ScZrPt (space group Fmmm) was studied in r2SCAN, where its unit cell volume (24 atoms) equals 493.0 Å³ and its volume per atom equals 20.54 Å³. Within PBE+D3(BJ), Pb2CaI6 (space group P3m1) is found to have a unit cell volume (Z = 1) of 369.0 Å³ and a volume per atom of 41.00 Å³. Within HSE12, Fe6IrAl (space group R-3m) is found to have a unit cell volume (hexagonal axes) of 314.5 Å³ and a number of formula units Z of 3. Ru2WVO8 (space group Cmmm) was studied in r2SCAN, where its unit cell volume equals 250.5 Å³ and its number of formula units Z equals 2. Within PBEsol, rock salt HfN (space group Fm-3m) is found to have a unit cell volume of 90.54 Å³, a number of atoms in the cell of 8 and a volume per atom of 11.32 Å³. Co2Cu3Al2 (space group R3m) was studied in PBEsol, where its unit cell volume (hexagonal axes, 21 atoms) equals 251.7 Å³. Within r2SCAN, Rh2NbIn (space group Fm-3m) is found to have a unit cell volume (16 atoms) of 260.2 Å³ and a volume per atom of 16.26 Å³. C15 MgCu2 was studied in OFR2, where its unit cell volume (24 atoms) equals 331.2 Å³.